r2SCAN run on full-Heusler MnFe2Si, Co on the Fe site (Co_Fe), 1 in 16 (remark: doubtful) finished: electronic DOS in a window of about ±0.4 eV centered on the Fermi energy = 0.660 states/eV per atom, spin polarization near the Fermi level = 86.50 %, total magnetic moment per cell = 25 Bohr magnetons, largest atomic spin magnetic moment = 2.880 Bohr magnetons
HSE06 run on L12 Pt3Sn (Pm-3m), Zn substituting for Sn, 25% Zn finished: electronic DOS in a window of about ±0.4 eV centered on the Fermi energy = 0.412 states/eV per atom
HSE06 run on Ca2Rh4NiB4 (Fmmm), Hf on the Ca site (Hf_Ca), 1 in 8 finished: electronic DOS in a window of about ±0.4 eV centered on the Fermi energy = 0.165 states/eV per atom
HSE06 run on InCoTiSe3 (P21/m) finished: electronic DOS in a window of about ±0.4 eV centered on the Fermi energy = 0.124 states/eV per atom, spin polarization near the Fermi level = -49.64 %, largest atomic spin magnetic moment = 1.947 Bohr magnetons
r2SCAN+D3(BJ)+SOC run on La4PtSeS2 (P2/m), neutral La vacancy (next to 1 Pt, 3 S and 2 Se), 32-atom cell finished: electronic DOS in a window of about ±0.4 eV centered on the Fermi energy = 0.648 states/eV per atom
LDA run on Hf3Pt2Ni (P21/m) finished: electronic DOS in a window of about ±0.4 eV centered on the Fermi energy = 0.706 states/eV per atom
HSE12 run on CoPd4In3 (P2/m), -0.8% biaxial strain in the (001) plane finished: electronic DOS in a window of about ±0.4 eV centered on the Fermi energy = 0.255 states/eV per atom, largest atomic spin magnetic moment = 2.007 Bohr magnetons
LDA run on TiNb2Mo4Al (R-3m), neutral Al on the Nb site (Al_Nb), 32-atom cell finished: electronic DOS in a window of about ±0.4 eV centered on the Fermi energy = 0.957 states/eV per atom
LDA run on Cr2Co (I4/mmm) finished: electronic DOS in a window of about ±0.4 eV centered on the Fermi energy = 1.003 states/eV per atom
r2SCAN run on Ti2Ta2Ru2Co3Ni3 (Cm) finished: electronic DOS in a window of about ±0.4 eV centered on the Fermi energy = 1.108 states/eV per atom
HSE06 run on YScRhNi (F-43m), neutral Rh on the Y site (Rh_Y), 32-atom cell finished: electronic DOS in a window of about ±0.4 eV centered on the Fermi energy = 0.486 states/eV per atom
r2SCAN run on Rh3IrGe4 (Pm), neutral C interstitial (C_i), 32-atom cell finished: electronic DOS in a window of about ±0.4 eV centered on the Fermi energy = 0.268 states/eV per atom